Computed values

With r2SCAN meta-GGA, we obtain for LaCu3Si in Cmcm, no. 63 an interband ε2 (3 eV) of 11 and an interband ε2 (5 eV) of 8.0.

With MACE-MPA-0 (machine-learned potential), we obtain for NbNiGe in P4/nmm a lowest optical phonon at the zone centre (negative if imaginary) of 90.70 cm⁻¹.

With HSE06 hybrid DFT, we obtain for B19 WIr in Pmma (-2.25% biaxial strain in the (010) plane, other dimensions held) a theoretical band gap of 0.00 eV.

With r²SCAN+rVV10 and r²SCAN, we obtain for Ca2MgAs2 in Cmc21, no. 36 a largest longitudinal e of 0.52 C/m², a largest longitudinal d of 14.3 pC/N, a largest shear d of 20.1 pC/N, a size of hydrostatic d of 4.9 pC/N, a largest longitudinal g of 98.8 mV m/N and a largest thickness coupling k2 of 3.4 %.

With r2SCAN meta-GGA, we obtain for PdAg3 in Pmm2, no. 25 a shear modulus of 35 GPa and a Young's modulus of 96 GPa.

With r²SCAN+rVV10, we obtain for CaLa2Te4 in Cmcm, no. 63 a field gradient Vzz (Ca) of 2.32 ×10²¹ V/m², a field gradient's asymmetry (Ca) of 0.53, a quadrupole coupling size (Ca) of 2.29 MHz, a highest NQR line (Ca) of 0.476 MHz, a field gradient Vzz (La) of -2.59 ×10²¹ V/m² and a field gradient's asymmetry (La) of 0.25.

With r2SCAN meta-GGA, we obtain for Zr4BN in Imma, no. 74 a unscreened plasma energy of free electrons of 2.61 eV, a least unscreened plasma energy over polarisations of 2.42 eV, a lowest plasmon of 16.08 eV, a plasmonic quality −ε1/ε2 at 633 nm of 0.24, a sunlight absorbed by an opaque piece of 45 % and a daylight through a 10 nm film of 35 %.

Calculations on NaBaAlWO6 in P1, no. 1 with HSE06 hybrid DFT yield a theoretical least direct gap of 4.82 eV.

With r2SCAN meta-GGA, we obtain for RbGaCr2O8 in C2/m, no. 12 an electron Frohlich coupling of 6.26 and a mean longitudinal polar phonon of 46 meV.

Calculations on holes in K2CdCr2O8·2H2O in P-1 with r²SCAN with spin–orbit coupling yield a Seebeck coefficient at 300 K (doping 1e+18 per cm³) of 638 μV/K, a Seebeck coefficient at 300 K (doping 1e+19 per cm³) of 441 μV/K, a Seebeck coefficient at 300 K (doping 1e+20 per cm³) of 248 μV/K and a Seebeck coefficient at 300 K (doping 1e+21 per cm³) of 88 μV/K.

Calculations on In4O5(NO3)2 in C2/c, no. 15 with r²SCAN+rVV10 yield a theoretical least direct gap of 2.33 eV.

With r²SCAN+U, we obtain for CrSnO(BO3) in Pnma a mean phonon frequency (Cr) of 326 cm-1, a mean phonon frequency (Sn) of 132 cm-1, a mean phonon frequency (B) of 884 cm-1 and a mean phonon frequency (O) of 508 cm-1.

Calculations on Pt3P2 in C2/c, no. 15 with r2SCAN meta-GGA yield a states at Fermi level with spin-orbit coupling of 0.26 per eV per atom and a cohesive energy with spin-orbit coupling of 4.87 eV/atom.

Calculations on the LaTe (100)/Nb3Al2C (100) interface with r²SCAN+rVV10 yield a work of separation of 1.71 J/m², a shortest distance across of 2.68 Å and a contact potential of -1.05 eV.

Calculations on Ta3Nb4W2 in C2/m, no. 12 with r2SCAN meta-GGA yield an elastic constant (C11) of 274 GPa, an elastic constant (C12) of 166 GPa, an elastic constant (C13) of 182 GPa, an elastic constant (C22) of 301 GPa, an elastic constant (C23) of 161 GPa and an elastic constant (C33) of 287 GPa.

Calculations on InAl3As4 in P3m1 with SevenNet-l3i5 (machine-learned potential) yield a lowest optical phonon at the zone centre (negative if imaginary) of 46.13 cm⁻¹.

With BEEF-vdW, we obtain for CdI2-type zirconium(IV) telluride (+1% [11-20] uniaxial strain) a lowest optical phonon at the zone centre (negative if imaginary) of 96.12 cm⁻¹.

Calculations on cupric sulfide (2 1 0) in F-43m, no. 216 with r2SCAN meta-GGA yield a work function of 5.84 eV.

Calculations on Tl(0001) on PbF2(110) (fluorite structure) with r²SCAN+rVV10 yield a spacing of 3.04 Å.

Calculations on PtRhTe2 in R3m with r²SCAN+rVV10 yield a field gradient Vzz (Rh) of -0.82 ×10²¹ V/m² and a field gradient's asymmetry (Rh) of 0.00.

With r2SCAN meta-GGA, we obtain for the 237Np Mössbauer spectrum of Np2H2TeS in P-3m1, no. 164 an isomer shift against NpAl2 (Np) of 27 mm/s.

With r2SCAN meta-GGA, we obtain for Ca4N2ClF in R-3m, no. 166 an energy above hull of 6 meV/atom, a cohesive energy of 4.55 eV/atom and a density of 2.95 g/cm³.

With r2SCAN meta-GGA, we obtain for ScMgCd2 in Fm-3m, no. 225 a wavelength (dip in reflectance) of 530 nm and a reflectance (dip in reflectance) of 38 %.

Calculations on SrIn5 in P6/mmm, no. 191 ([11-20]–[0001] shear strain: +1.12%) with r2SCAN meta-GGA yield a lowest optical phonon at the zone centre (negative if imaginary) of 39.23 cm⁻¹.